Simulation summary

We ran DFT-r2SCAN on Ba$_3$SrI$_4$Br$_4$ in #6 and found that its mean atomic volume is 37.0 A^3/atom.

When LiUSn$_2$S$_5$ in #36 is calculated with r²SCAN+rVV10, the mean atomic volume is 24.2 A^3/atom.

We ran r²SCAN+rVV10 on Ba$_2$SnTe$_3$ in #164 and found that its mean atomic volume is 39.4 A^3/atom.

We ran r²SCAN+rVV10 on CsAgCu2Se2 in C2/m and found that its mean atomic volume is 29.7 A^3/atom.